Q: What does PBE+D3(BJ) give for InTeI (P21/c, monoclinic)?
A: The cell volume (12 atoms) is 419.9 Å³.

Q: What does DFT (PBEsol) give for Ba2ZrHfO6 (P4/mmm, tetragonal)?
A: The cell volume is 145.3 Å³ and the number of formula units Z is 1.

Task: estimate the r2SCAN meta-GGA result for SiBi3O7 (C2221, orthorhombic).
Answer: cell volume (Z = 4) 580.7 Å³

Q: What does DFT (PBEsol) give for YHo3N4 (Pm-3m)?
A: The cell volume is 111.9 Å³ and the number of atoms in the cell is 8.

Task: estimate the PET-OMat-S (machine-learned potential) result for Hf2Ti2Al3 (P6/mmm, hexagonal).
Answer: cell volume 126.7 Å³, number of atoms in the cell 7 and volume per atom 18.10 Å³

Task: estimate the r2SCAN meta-GGA result for ZnSiAs2 (C222).
Answer: cell volume (Z = 10) 857.6 Å³

Task: estimate the r2SCAN meta-GGA result for SmIr2P2 (C2).
Answer: cell volume (Z = 6) 540.6 Å³

Task: estimate the r²SCAN+rVV10 result for InGa2N3 (Cc, monoclinic).
Answer: cell volume 301.2 Å³ and number of formula units Z 4

Task: estimate the r2SCAN meta-GGA result for La3ZnIn2 (P4/mmm).
Answer: cell volume (6 atoms) 176.7 Å³

Task: estimate the DFT (PBEsol) result for Na2TaNbO6 (Imm2, orthorhombic).
Answer: cell volume (20 atoms) 246.5 Å³ and volume per atom 12.33 Å³

Q: What does r²SCAN+rVV10 give for Cs2BiCrS4 (R-3m)?
A: The cell volume (hexagonal axes, Z = 3) is 629.5 Å³.

Task: estimate the r2SCAN meta-GGA result for TmHO (R-3m).
Answer: cell volume (hexagonal axes) 213.3 Å³ and number of formula units Z 6

Task: estimate the r2SCAN meta-GGA result for La2Rh4SnSb3 (P-4m2, tetragonal).
Answer: cell volume (10 atoms) 217.2 Å³ and volume per atom 21.72 Å³

Q: What does r2SCAN meta-GGA give for Mn23B6 (Fm-3m, cubic)?
A: The cell volume (116 atoms) is 1305 Å³.

Task: estimate the DFT (PBEsol) result for Cu2ZnSiTe4 (Aem2, orthorhombic).
Answer: cell volume 835.5 Å³ and number of formula units Z 4

Task: estimate the r2SCAN meta-GGA result for ErTl (Pm-3m, cubic).
Answer: cell volume (2 atoms) 52.18 Å³

Task: estimate the rev-vdW-DF2 result for NaOsOCl4 (C2/m, monoclinic).
Answer: cell volume 291.3 Å³ and number of atoms in the cell 14

Q: What does r2SCAN meta-GGA give for GaAl2N3 (Immm, orthorhombic)?
A: The cell volume (Z = 2) is 103.5 Å³ and the volume per atom is 8.629 Å³.

Task: estimate the r²SCAN+rVV10 result for Sr2P2Se6 (P21/c, monoclinic).
Answer: cell volume 534.2 Å³, number of formula units Z 2 and volume per atom 26.71 Å³

Task: estimate the DFT (PBE) result for Pt3Cd4 (C2/m, monoclinic).
Answer: cell volume (14 atoms) 294.8 Å³

Q: What does r²SCAN+rVV10 give for ordered InTe0.25Se0.75 (P3m1, trigonal)?
A: The cell volume is 248.6 Å³, the number of atoms in the cell is 8 and the volume per atom is 31.08 Å³.

Task: estimate the r2SCAN meta-GGA result for α-Zn2V2O7.
Answer: cell volume (44 atoms) 579.5 Å³

Q: What does r2SCAN meta-GGA give for Sc3Ru2Co (P4/mmm, tetragonal)?
A: The cell volume (6 atoms) is 95.03 Å³ and the volume per atom is 15.84 Å³.

Q: What does r²SCAN+U give for Mn3Ti5O16 (Cm)?
A: The cell volume is 522.2 Å³ and the number of formula units Z is 2.

Task: estimate the SCAN+rVV10 result for B4PAs2Sb (Pmm2).
Answer: cell volume (Z = 1) 112.7 Å³

Q: What does r2SCAN meta-GGA give for Fr2SnH6 (P-3m1)?
A: The cell volume is 172.5 Å³ and the number of formula units Z is 1.

Q: What does SOGGA give for PbGe3Si (Imm2, orthorhombic)?
A: The cell volume (Z = 4) is 499.4 Å³.

Q: What does MS-B86bl give for Pt (I4/mmm)?
A: The cell volume (2 atoms) is 30.20 Å³.

Task: estimate the DFT-LDA result for CdC2N2Se2 (C2/c).
Answer: cell volume (28 atoms) 496.2 Å³ and volume per atom 17.72 Å³

Task: estimate the DFT (PBEsol) result for La2O3 (Pbcn, orthorhombic).
Answer: cell volume 335.6 Å³ and number of atoms in the cell 20

Task: estimate the r²SCAN+rVV10 result for RbNi3Te3 (Fmmm, orthorhombic).
Answer: cell volume 1446 Å³ and number of formula units Z 8

Q: What does DFT (PBEsol) give for Cs2BaCdAs2 (I4mm, tetragonal)?
A: The cell volume is 1760 Å³, the number of formula units Z is 8 and the volume per atom is 36.67 Å³.